1. RuZn2Al (space group Immm): DFT-r2SCAN electric field gradient (EFG) Vzz at ruthenium nuclei -7.03 ×10²¹ V/m², ηQ(Ru) 0.01, magnitude of CQ(Ru) 78.1 MHz, frequency of the uppermost Ru NQR line 23.4 MHz, electric field gradient (EFG) Vzz at zinc nuclei -3.36 ×10²¹ V/m², ηQ(Zn) 0.16
2. Ca3Cu2Si3 (space group Cmcm): DFT-r2SCAN electric field gradient (EFG) Vzz at copper nuclei 7.34 ×10²¹ V/m², ηQ(Cu) 0.31, magnitude of CQ(Cu) 39.0 MHz, frequency of the uppermost Cu NQR line 19.8 MHz
3. ScFeNiSi2 (space group I-4m2, #119): DFT-r2SCAN electric field gradient (EFG) Vzz at nickel nuclei 1.04 ×10²¹ V/m², ηQ(Ni) 0.54, magnitude of CQ(Ni) 4.05 MHz, frequency of the uppermost Ni NQR line 2.12 MHz, electric field gradient (EFG) Vzz at silicon nuclei -1.61 ×10²¹ V/m², ηQ(Si) 0.63
4. LiTl3Mo2O8 (space group P6_3mc, #186): DFT-r2SCAN electric field gradient (EFG) Vzz at lithium nuclei 0.034 ×10²¹ V/m², ηQ(Li) 0.00, magnitude of CQ(Li) 0.033 MHz, frequency of the uppermost Li NQR line 0.017 MHz
5. CrFeNi2 (space group P4/mmm): DFT-r2SCAN electric field gradient (EFG) Vzz at nickel nuclei 2.10 ×10²¹ V/m², ηQ(Ni) 0.75, magnitude of CQ(Ni) 8.23 MHz, frequency of the uppermost Ni NQR line 4.49 MHz
6. Cs2PuO3 (space group Cmc2_1, #36): r2SCAN+U electric field gradient (EFG) Vzz at cesium nuclei 3.74 ×10²¹ V/m², ηQ(Cs) 0.45, magnitude of CQ(Cs) 0.310 MHz, frequency of the uppermost Cs NQR line 0.065 MHz
7. Zr2Pt2Au (space group P4/mbm, #127): DFT-r2SCAN electric field gradient (EFG) Vzz at zirconium nuclei 7.12 ×10²¹ V/m², ηQ(Zr) 0.70, magnitude of CQ(Zr) 30.3 MHz, frequency of the uppermost Zr NQR line 8.42 MHz
8. Rb3MnIn3Br8 (space group R-3m, #166): r2SCAN+U+rVV10 electric field gradient (EFG) Vzz at rubidium nuclei 3.11 ×10²¹ V/m², ηQ(Rb) 0.84, magnitude of CQ(Rb) 10.0 MHz, frequency of the uppermost Rb NQR line 5.58 MHz, electric field gradient (EFG) Vzz at manganese nuclei 0.20 ×10²¹ V/m², ηQ(Mn) 0.00
9. MnFe2SnN (space group P4/mmm, #123): DFT-r2SCAN electric field gradient (EFG) Vzz at tin nuclei 5.68 ×10²¹ V/m², ηQ(Sn) 0.00, electric field gradient (EFG) Vzz at nitrogen nuclei 0.37 ×10²¹ V/m², ηQ(N) 0.00, magnitude of CQ(N) 0.184 MHz, frequency of the uppermost N NQR line 0.138 MHz
10. La3AsO7 (space group Cmcm, #63): DFT-r2SCAN electric field gradient (EFG) Vzz at arsenic nuclei 12.0 ×10²¹ V/m², ηQ(As) 0.08, magnitude of CQ(As) 89.9 MHz, frequency of the uppermost As NQR line 45.0 MHz
11. Y2NiSb (space group Pnma, #62): DFT-r2SCAN electric field gradient (EFG) Vzz at nickel nuclei 8.29 ×10²¹ V/m², ηQ(Ni) 0.39, magnitude of CQ(Ni) 32.5 MHz, frequency of the uppermost Ni NQR line 16.6 MHz, electric field gradient (EFG) Vzz at antimony nuclei 6.07 ×10²¹ V/m², ηQ(Sb) 0.50
12. Ti6MoFe5 (space group Immm, #71): DFT-r2SCAN electric field gradient (EFG) Vzz at molybdenum nuclei 1.06 ×10²¹ V/m², ηQ(Mo) 0.24, magnitude of CQ(Mo) 0.564 MHz, frequency of the uppermost Mo NQR line 0.167 MHz
13. InIBr4 (space group C2/c, #15): r2SCAN+rVV10 electric field gradient (EFG) Vzz at indium nuclei -0.93 ×10²¹ V/m², ηQ(In) 0.23, magnitude of CQ(In) 17.4 MHz, frequency of the uppermost In NQR line 2.89 MHz, electric field gradient (EFG) Vzz at iodine nuclei 175 ×10²¹ V/m², ηQ(I) 0.01
14. Zn2P2O7 (space group P-1, #2): DFT-r2SCAN electric field gradient (EFG) Vzz at zinc nuclei -5.90 ×10²¹ V/m², ηQ(Zn) 0.80, magnitude of CQ(Zn) 17.4 MHz, frequency of the uppermost Zn NQR line 4.75 MHz, electric field gradient (EFG) Vzz at phosphorus nuclei 6.47 ×10²¹ V/m², ηQ(P) 0.24
15. AgHgTeI (space group R3m, #160): r2SCAN+rVV10 electric field gradient (EFG) Vzz at silver nuclei -3.86 ×10²¹ V/m², ηQ(Ag) 0.00, electric field gradient (EFG) Vzz at tellurium nuclei -22.8 ×10²¹ V/m², ηQ(Te) 0.00, electric field gradient (EFG) Vzz at iodine nuclei 5.05 ×10²¹ V/m², ηQ(I) 0.00
16. Ca2GaGeN (space group P21/m): DFT-r2SCAN electric field gradient (EFG) Vzz at gallium nuclei 17.7 ×10²¹ V/m², ηQ(Ga) 0.32, magnitude of CQ(Ga) 73.1 MHz, frequency of the uppermost Ga NQR line 37.1 MHz, electric field gradient (EFG) Vzz at germanium nuclei -1.64 ×10²¹ V/m², ηQ(Ge) 0.02
17. Fr2KYBr6 (space group Fm-3m, #225): r2SCAN+rVV10 electric field gradient (EFG) Vzz at francium nuclei 0.00 ×10²¹ V/m², electric field gradient (EFG) Vzz at potassium nuclei 0.00 ×10²¹ V/m², electric field gradient (EFG) Vzz at yttrium nuclei 0.00 ×10²¹ V/m², electric field gradient (EFG) Vzz at bromine nuclei 6.12 ×10²¹ V/m², ηQ(Br) 0.00, magnitude of CQ(Br) 45.7 MHz
18. Tutton salt K2Mg(SeO4)2·6H2O: DFT-r2SCAN electric field gradient (EFG) Vzz at potassium nuclei 0.76 ×10²¹ V/m², ηQ(K) 0.74, magnitude of CQ(K) 1.11 MHz, frequency of the uppermost K NQR line 0.601 MHz, electric field gradient (EFG) Vzz at magnesium nuclei -1.17 ×10²¹ V/m², ηQ(Mg) 0.19
19. Sn6TeSe2S3 (space group C2/m, #12): r2SCAN+rVV10 electric field gradient (EFG) Vzz at tellurium nuclei -13.0 ×10²¹ V/m², ηQ(Te) 0.43, electric field gradient (EFG) Vzz at selenium nuclei -5.46 ×10²¹ V/m², ηQ(Se) 0.67
20. SrLa2SbN (space group P4/mmm): r2SCAN+rVV10 electric field gradient (EFG) Vzz at strontium nuclei -14.2 ×10²¹ V/m², ηQ(Sr) 0.00, magnitude of CQ(Sr) 105 MHz, frequency of the uppermost Sr NQR line 17.5 MHz, electric field gradient (EFG) Vzz at lanthanum nuclei -34.6 ×10²¹ V/m², ηQ(La) 0.06
21. Cs4Nb3Si4O17 (space group C2/m, #12): DFT-r2SCAN electric field gradient (EFG) Vzz at silicon nuclei 2.26 ×10²¹ V/m², ηQ(Si) 0.58
22. Ga2SiF6 (space group Fm-3m, #225): DFT-r2SCAN electric field gradient (EFG) Vzz at gallium nuclei 0.00 ×10²¹ V/m², electric field gradient (EFG) Vzz at silicon nuclei 0.00 ×10²¹ V/m², electric field gradient (EFG) Vzz at fluorine nuclei 10.0 ×10²¹ V/m², ηQ(F) 0.00
23. scheelite-type LuPO4: DFT-r2SCAN electric field gradient (EFG) Vzz at lutetium nuclei -1.96 ×10²¹ V/m², ηQ(Lu) 0.00, magnitude of CQ(Lu) 165 MHz, frequency of the uppermost Lu NQR line 35.4 MHz, electric field gradient (EFG) Vzz at phosphorus nuclei 1.65 ×10²¹ V/m², ηQ(P) 0.00
24. ZrRh2Au (space group P4/mmm, #123): DFT-r2SCAN electric field gradient (EFG) Vzz at zirconium nuclei -0.42 ×10²¹ V/m², ηQ(Zr) 0.00, magnitude of CQ(Zr) 1.81 MHz, frequency of the uppermost Zr NQR line 0.543 MHz, electric field gradient (EFG) Vzz at rhodium nuclei -5.44 ×10²¹ V/m², ηQ(Rh) 0.06